DFT results

When Sn$_2$OI$_2$ (C2/m) is calculated with HSE06, the cell volume V (Z = 4) is 670.2 Å³.
We ran PBE+D3(BJ) on Hf2S2SeTe (P3m1) and found that its unit cell volume is 143.3 Å³, its number of formula units Z is 1 and its volume per atom is 23.89 Å³.
We ran PBE+D3(BJ) on ZrMoTeO8 (P3m1) and found that its unit cell volume (Z = 1) is 185.3 Å³ and its volume per atom is 16.85 Å³.
We ran PET-OMat-S (machine-learned potential) on GaCu$_2$Ag (F$\bar{4}$3m) and found that its unit-cell volume (Z = 4) is 227.9 Å³.
We ran PET-OMAD-S (machine-learned potential) on Na4TiP2O9 (Cmme) and found that its unit cell volume is 835.0 Å³ and its number of atoms in the cell is 64.
When Ba$_4$SiSeI$_2$ (P2/m) is calculated with r²SCAN+rVV10, the volume of the unit cell is 332.0 Å³ and the number of formula units Z is 1.
When CuCaBa (Cmcm) is calculated with r²SCAN, the unit cell volume (12 atoms) is 438.0 Å³ and the volume per atom is 36.50 Å³.
When YSrSb (I4/mmm) is calculated with r²SCAN+rVV10, the volume of the conventional unit cell (12 atoms) is 397.4 Å³ and the volume per atom is 33.12 Å³.
We ran PET-OMAD-S (machine-learned potential) on Zr$_3$ScSi$_4$ (Imm2) and found that its unit cell volume is 277.0 Å³, its number of formula units Z is 2 and its volume per atom is 17.32 Å³.
We ran r²SCAN on Pd$_3$Cu$_3$V$_2$ (C222) (remark: not the ground state) and found that its conventional cell volume is 215.2 Å³ and its number of atoms in the cell is 16.
We ran PET-OMat-S (machine-learned potential) on Ni$_7$Si$_4$ (P$\bar{6}$m2) and found that its cell volume (11 atoms) is 126.3 Å³.
When Al3As2Sb (Imm2) is calculated with PBEsol, the conventional cell volume (12 atoms) is 298.0 Å³.